## H3 K1 O6 Se2 (space group No. 60)
r²SCAN+rVV10 results
energy above the hull (EAH): 0.0 meV per atom
cohesive energy (E_coh): 3.67 eV/atom
calculated density: 3.25 g/cm3
observed: density 3.01 g/cm³ (I, 298 K)

## Ag1 Ni1 S3 Sb1 (space group No. 19), point defect Sbᵢ, in the growth that favours it most
r²SCAN with HSE06 band edges results
remark: further charges may be stable
energy of formation for net charge +3 with the electron chemical potential at the VBM: 0.25 eV

## CuV5O12 (space group C2)
r²SCAN+U results
shear modulus of elasticity: 31 GPa
modulus of elasticity in tension: 79 GPa

## LaNi2Zn3 (space group P6/mmm)
RPBE results
remark: −0.16 eV and −0.70 eV on other faces
E_ad of N using RPBE: -0.64 eV

## Na3 Np1 Pu2 Se6 (space group No. 12)
r²SCAN+rVV10 results
energy above the hull (EAH): 0.0 meV per atom
cohesive energy (E_coh): 4.42 eV/atom
calculated density: 6.63 g/cm3
formation energy with SOC: -1.713 eV/atom

## Zr2GaC (space group P63/mmc), dilute Cu solute
r2SCAN results
copper heat of solution: 0.77 eV
enthalpy of dissolution per Cu atom at saturation: 0.85 eV
Cu-induced volume change per dopant atom: -0.5 Å³
heat of solution at saturation minus that from the element: 0.09 eV

## Am1 Cu2 La3 O8 (space group No. 99)
r²SCAN+U results
Fermi-level DOS including spin-orbit effects: 0.38 per eV per atom

## Cu1 Rh3 (space group No. 123)
PBEsol results
lowest zone-centre optic mode frequency (negative when imaginary): 135.3 cm⁻¹
ab-plane electron-phonon resistivity at 300 K: 5.555 μΩ·cm
ρ_ph(300 K) along c: 6.987 μΩ·cm
electron-phonon coupling constant λ: 0.208
electronic mean free path at T = 300 K: 11.15 nm

## Cu1 Ir1 S4 Si1 (space group No. 74)
r²SCAN+D3(BJ) results
calculated band-gap energy: 1.4 eV

## Bi1 O4 Rb2 Y1 (space group No. 10)
r²SCAN shifted to the HSE06 gap results
index of refraction at 589 nm for light polarized perpendicular to the ab-plane: 2.04
refractive index along the b axis at 589 nm: 2.15
refractive index at 589 nm for light polarized along a: 2.18

## a-Zn–Ga–In–Sn–O (33.7 at.% Zn, 6.5 at.% Ga, 3.2 at.% In, 2.8 at.% Sn and 53.8 at.% O)
r²SCAN+rVV10 results
remark: a learned potential made the glass
mass density (ρ): 5.771 g/cm3
modulus of elasticity in tension: 103.539 GPa
cation coordination number (mean): 4.406
average nearest-neighbor bond length: 1.990 Å
formation energy: -1.667 eV/atom

## Al1 Te1 (space group No. 166), started as C2/m
HSE06+D3(BJ) results
remark: doubtful: it includes the strain energy of another functional's geometry
relative total energy (R3m phase taken as zero): 2.72 meV per atom

## TiNiCo4 (space group F-43m)
r2SCAN results
remark: doubtful; without LO-TO splitting
highest-frequency Γ mode without LO–TO splitting: 388 cm⁻¹

## KC2O4N5·2H2O (space group P1)
r²SCAN+rVV10 results
mean Bader effective charge Q_B of K: 0.89 e
mean Bader effective charge Q_B of C: 1.44 e
mean Bader effective charge Q_B of O: -0.74 e
mean Bader effective charge Q_B of N: -0.37 e
mean Bader effective charge Q_B of H: 0.62 e

## Hf3AuN (space group Pm-3m), -2% biaxial strain in the (110) plane
rVV10 results
atomic volume: 17 Å^3/atom

## Sr2LaZn6 (space group P6/mmm)
r2SCAN results
DOS(E_F): 0.83 per eV per atom

## Au1 H4 K3 (space group No. 59)
r2SCAN results
electron effective mass: 0.55 m0

## Co1 Gd1 O4 Sr1 (space group No. 107)
r²SCAN+U results
Co–O nearest-neighbor distance: 1.89 Å
Gd–O nearest-neighbor distance: 2.30 Å
Sr–O nearest-neighbor distance: 2.38 Å

## Cu1 La1 S1 Te1 (space group No. 14), point defect Mg(La), in the growth that favours it most
r²SCAN with HSE06 band edges results
defect formation energy at mid-gap: 1.05 eV

## Sc2GeS4 (space group Pnma), holes
HSE06 with spin–orbit coupling results
maximum power factor divided by relaxation time at 300 K: 3.4 ×10¹⁰ W/(m K² s)
maximum power factor divided by relaxation time at 600 K: 8.5 ×10¹⁰ W/(m K² s)

## CuAl3Sb2Te2 (space group P-4m2)
r2SCAN results
calculated E_g (direct): 1.229 eV

## TlAgS2 (space group I-42d)
r²SCAN+rVV10 results
enthalpy of formation: -0.2 eV/atom

## Bi2 Pd1 Pt7 Sb2 (space group No. 139)
HSE06 results
calculated band-gap energy: 0.0 eV

## Cu1 Mg1 Rh14 (space group No. 123)
r2SCAN results
magnesium electric field gradient (V_zz): 0.07 ×10²¹ V/m²
(V_xx − V_yy)/V_zz at the Mg site: 0.00
modulus of the magnesium nuclear quadrupole coupling e²Qq/h: 0.348 MHz
highest Mg NQR frequency: 0.104 MHz
copper electric field gradient (V_zz): 0.60 ×10²¹ V/m²
(V_xx − V_yy)/V_zz at the Cu site: 0.00

## ML BiOBr/RhTe₂ interface
r²SCAN+rVV10 with HSE06 band edges results
remark: this method failed a lab check: a barrier's change between two contacts, against spectra
E_F − E_v at the interface: 2.856 eV

## spinel GeSi₂N₄
PBEsol results
enthalpy of formation: -0.8 eV/atom

## In1 Mg5 Sn2 (space group No. 71)
r2SCAN results
mean Bader effective charge Q_B of In: -0.99 e
mean Bader effective charge Q_B of Sn: -2.19 e

## Cs1 K1 Sb3 (space group No. 69), point defect Sr(K), 1 in 6
PBEsol results
substitution energy E_sub: -1.0 eV

## Ca1 O2 V1 (space group No. 166)
r²SCAN+U results
bulk modulus B_0: 148 GPa

## I4/mmm SrO2(001) on P63mc CdS(11-20)
r²SCAN+rVV10 results
work of separation: 0.361 J m⁻²
minimum distance across the interface d_min: 2.88 Å
interfacial dipole: -0.606 eV

## Cu1 S4 Sn1 Ti1 (space group No. 74)
r2SCAN results
Cu 3d PDOS at E_F (states/eV/Cu atom): 0.079
Ti 3d PDOS at E_F (states/eV/Ti atom): 1.14
Sn 5s PDOS at E_F (states/eV/Sn atom): 0.26
Sn 5p PDOS at E_F (states/eV/Sn atom): 0.022
S 3p PDOS at E_F (states/eV/S atom): 0.10

## P6₃/mmc CuScO₂ (101̄0) with a P6₃/mmc Mg (0001) overlayer
r²SCAN+rVV10 results
remark: this method failed a lab check: work of separation
work of separation: 0.858 J m⁻²